DFT results

HfCuGa (space group P6̄2m)
functional: r2SCAN
volume of the conventional unit cell: 142.0 Å³
number of formula units Z: 3

Sn₄As₃S (space group Amm2)
functional: r2SCAN
volume of the conventional unit cell: 384.8 Å³
number of atoms in the cell: 16
volume per atom: 24.05 Å³

Cd2Ga2O5 (space group R3m)
functional: PBEsol
volume of the conventional unit cell (hexagonal axes): 337.9 Å³
number of formula units Z: 3
volume per atom: 12.52 Å³

TiNb₇ (space group P4/mmm)
functional: r2SCAN
volume of the conventional unit cell (Z = 1): 142.9 Å³

MgCd₃O₄ (space group P4̄3m)
functional: PBEsol
volume of the conventional unit cell: 119.5 Å³
number of formula units Z: 1

VTcO₃ (space group R32)
functional: r2SCAN+U
volume of the conventional unit cell (hexagonal axes): 312.6 Å³
number of atoms in the cell: 30
volume per atom: 10.42 Å³

rock-salt PbSe (space group Fm-3m)
functional: PBE
volume of the conventional unit cell (Z = 4): 239.3 Å³
volume per atom: 29.91 Å³

In₂AsSb (space group P3m1)
functional: SevenNet-l3i5 (machine-learned potential)
volume of the conventional unit cell: 132.0 Å³
number of formula units Z: 1
volume per atom: 33.01 Å³

SrMgZn₂Ge₂ (space group P3̄m1)
functional: SCAN
volume of the conventional unit cell (Z = 1): 121.7 Å³
volume per atom: 20.29 Å³

Hf₃NbC₄ (space group P4/mmm)
functional: PBEsol
volume of the conventional unit cell: 95.13 Å³
number of atoms in the cell: 8
volume per atom: 11.89 Å³

Ti₂Au₂AlIn (space group Amm2)
functional: SG4
volume of the conventional unit cell (12 atoms): 204.3 Å³
volume per atom: 17.02 Å³

InGaSe2 (space group P4/mmm)
functional: r2SCAN
volume of the conventional unit cell: 92.09 Å³
number of formula units Z: 1

211 MAX phase Zr₂AlC
functional: PET-OMat-S (machine-learned potential)
volume of the conventional unit cell (Z = 2): 139.1 Å³

TlBiO2(NO3)2 (space group P-1)
functional: r2SCAN+rVV10
volume of the conventional unit cell: 587.5 Å³
number of formula units Z: 4
volume per atom: 12.24 Å³

HgSnBiAs (space group I2₁2₁2₁)
functional: PET-OMat-S (machine-learned potential)
volume of the conventional unit cell: 553.9 Å³
number of atoms in the cell: 16

BeCd₂Se₃ (space group P3m1)
functional: LDA
volume of the conventional unit cell: 279.5 Å³
number of atoms in the cell: 12
volume per atom: 23.29 Å³

Ca2TiNbSe6 (space group P-3m1)
functional: PBE
volume of the conventional unit cell: 251.5 Å³
number of atoms in the cell: 10

Mg₄Se₂I₃Br (space group Cm)
functional: PET-OMAD-S+D3(BJ) (machine-learned potential)
volume of the conventional unit cell (20 atoms): 505.0 Å³

NbRu2 (space group Immm)
functional: AM05
volume of the conventional unit cell (Z = 2): 88.13 Å³

Au2Ge (space group Fm-3m)
functional: r2SCAN
volume of the conventional unit cell: 231.8 Å³
number of formula units Z: 4

TiCuAl (space group I4mm)
functional: MACE-MPA-0 (machine-learned potential)
volume of the conventional unit cell (Z = 2): 86.32 Å³
volume per atom: 14.39 Å³

Ag₃Al₅ (space group Pmmm)
functional: PET-MAD-S 1.6 (machine-learned potential)
volume of the conventional unit cell (8 atoms): 129.7 Å³

Ag₂TiS₃ (space group Cc)
functional: r2SCAN
volume of the conventional unit cell (Z = 4): 543.2 Å³

Co₃PtNi₄Si₄ (space group Pm)
functional: PBE
volume of the conventional unit cell: 136.9 Å³
number of atoms in the cell: 12